First-principles data

Crystal & Space group & Method & Electron affinity (EA) of a single layer [eV] & Monolayer thickness between outermost atomic centers [angstrom] & Single-layer strain on separation from the parent crystal [%] & Layer-to-layer distance in the crystal [angstrom] & Distance of closest approach between atoms of different layers [angstrom] \\
\hline
BiOI & P4/nmm & r²SCAN+rVV10 & 4.69 & 6.14 & 0.0 & 9.24 & 4.21 \\